With MACE-MPA-0 (machine-learned potential), we obtain for Hf₃Ta [Pmm2, No. 25] a unit cell volume of 85.02 Å³, a number of formula units Z of 1 and a volume per atom of 21.26 Å³. With DFT-PBEsol, we obtain for MgZn3Si4N8 [C2] (remark: doubtful: it relaxed to a cell whose proportions differ from the given one's by over 8%) a cell volume V of 330.4 Å³, a number of formula units Z of 2 and a volume per atom of 10.33 Å³. With DFT-r2SCAN, we obtain for CsGaHg₂Se₄ [I222, No. 23] a conventional cell volume (16 atoms) of 528.7 Å³ and a volume per atom of 33.04 Å³. Calculations on LaGaGeI [R-3m] with r2SCAN+D4 yield a unit cell volume (hexagonal axes, Z = 6) of 721.4 Å³ and a volume per atom of 30.06 Å³. Calculations on HfN₂STi [I4mm, No. 107] with LC-ωPBE+SOC yield a cell volume (Z = 2) of 179.4 Å³. With DFT-r2SCAN, we obtain for Ga₂La [P6/mmm, No. 191] a volume of the conventional unit cell of 71.76 Å³, a number of atoms in the cell of 3 and a volume per atom of 23.92 Å³. With r2SCAN+U+rVV10, we obtain for CrI₆Ir [C2, No. 5] a unit cell volume (16 atoms) of 537.6 Å³. Calculations on GaIn₅Sb₆ [P3m1, No. 156] with PET-OMat-S (machine-learned potential) yield a unit-cell volume of 426.1 Å³ and a number of formula units Z of 1. Calculations on cupric selenide [P-3m1, No. 164] with DFT-r2SCAN yield a conventional cell volume (4 atoms) of 81.96 Å³ and a volume per atom of 20.49 Å³. With r2SCAN-L, we obtain for InN₄P₃ [Cm, No. 8] a unit cell volume (16 atoms) of 237.3 Å³ and a volume per atom of 14.83 Å³. Calculations on Ag2SiS3 [C2/c] with DFT-HSE06 yield a unit-cell volume (Z = 4) of 524.6 Å³. With DFT-PBEsol, we obtain for Hf₂Si₂TaZr [Fmm2, No. 42] a cell volume V of 423.1 Å³ and a number of formula units Z of 4. With DFT-HSE06, we obtain for Al₂CuLaZn [I-4m2, No. 119] a volume of the conventional unit cell (10 atoms) of 198.0 Å³ and a volume per atom of 19.80 Å³. Calculations on Ga(CO3)F [Pnnm] with r2SCAN+rVV10 yield a unit-cell volume of 264.0 Å³ and a number of atoms in the cell of 24. With DFT-PBE, we obtain for α-manganese monotelluride [P6₃/mmc, No. 194] (remark: not the ground state) a cell volume of 91.75 Å³ and a number of formula units Z of 2. Calculations on Ba₃O₉W₂ [R-3c, No. 167] with PET-OMAD-S (machine-learned potential) yield a cell volume V (hexagonal axes, Z = 6) of 1226 Å³ and a volume per atom of 14.60 Å³. With DFT-HSE06, we obtain for GaO₃Y [Imma, No. 74] a cell volume (Z = 4) of 220.7 Å³ and a volume per atom of 11.04 Å³. Calculations on SSeSn₂ [Pmc2₁, No. 26] with r2SCAN+rVV10 yield a unit cell volume of 207.7 Å³ and a number of formula units Z of 2. With r2SCAN+D3(BJ), we obtain for Rh₈Sn [I4/mmm, No. 139] a conventional cell volume of 255.0 Å³ and a number of atoms in the cell of 18. With rev-vdW-DF2, we obtain for Ge₂LaRu₂Zn [P4mm, No. 99] a unit-cell volume (Z = 1) of 116.2 Å³ and a volume per atom of 19.37 Å³. Calculations on cubic BaZrO3 [Pm-3m] with SevenNet-0 (machine-learned potential) yield a conventional cell volume (5 atoms) of 77.02 Å³. With r2SCAN+rVV10, we obtain for ferrous thiocyanate [C2/m, No. 12] a cell volume V (14 atoms) of 199.5 Å³. With r2SCAN+U, we obtain for AgMoF8 [P4/n] a unit cell volume of 262.8 Å³ and a number of atoms in the cell of 20. Calculations on Cu₂LiP₂Yb [P-3m1, No. 164] with DFT (LDA) yield a volume of the conventional unit cell (6 atoms) of 82.60 Å³ and a volume per atom of 13.77 Å³. With DFT-r2SCAN, we obtain for Cd₂Se₅Sn₄Te [P3m1, No. 156] a unit cell volume of 320.9 Å³ and a number of formula units Z of 1. Calculations on PbSi₆ [P-3m1, No. 164] with DFT-r2SCAN yield a unit-cell volume (77 atoms) of 1699 Å³ and a volume per atom of 22.06 Å³. Calculations on Sb2O2S [C2/c] with SevenNet-l3i5 (machine-learned potential) (remark: doubtful: it relaxed to a cell whose proportions differ from the given one's by over 8%) yield a cell volume V of 424.3 Å³ and a number of atoms in the cell of 20. Calculations on tetragonal TlInTe2 [I4/mcm] with PET-OMAD-S (machine-learned potential) yield a unit cell volume (16 atoms) of 504.7 Å³. With DFT-HSE06, we obtain for tantalum monophosphide [I4₁md, No. 109] a unit cell volume of 124.7 Å³, a number of atoms in the cell of 8 and a volume per atom of 15.59 Å³. With TPSS, we obtain for AgAuCaY [F-43m, No. 216] a volume of the unit cell of 374.7 Å³ and a number of formula units Z of 4. With r2SCAN+rVV10, we obtain for As₃In₂K₃ [Cmce, No. 64] a conventional cell volume of 1973 Å³ and a number of atoms in the cell of 64. Calculations on CdMg₃O₈Pb₂ [R-3m, No. 166] with MACE-MPA-0 (machine-learned potential) yield a cell volume V (hexagonal axes) of 550.4 Å³ and a number of atoms in the cell of 42.